First-principles data

Formula; Space group; Functional; Cell volume V [Å³]; Number of formula units Z; Volume per atom [Å³]
CsSr2AsCl2; P-6m2; DFT (PBE); 211.7; 1; 35.29